DFT results

At the DFT (r2SCAN) level, tetragonal ordered Hf$_{0.8}$Zr$_{0.2}$N (001) (I4/m) (remark: on (001), with the saddle 0.08 eV below the gas) shows a barrier to splitting gaseous NH3 in r2SCAN of 0.00 eV.